Ir3Co5Si8 (Cm, monoclinic) | DFT-PBE (remark: another spin order may be lower) | magnetic moment 0.53 μB/formula unit
Th3Pt3Sb4 (P3m1, trigonal) | r²SCAN+rVV10 | magnetic moment 0.00 μB/formula unit
ZrRu2N3 (I4/mmm) | DFT-PBEsol (remark: another spin order may be lower) | magnetic moment 1.18 μB/formula unit
FeIr3 (Pm-3m) | DFT-r2SCAN | magnetic moment 0.00 μB/formula unit